CsCdInTe3 (C2/c) was studied in HSEsol, where its volume of the conventional unit cell (Z = 16) equals 3800 Å³ and its volume per atom equals 39.58 Å³.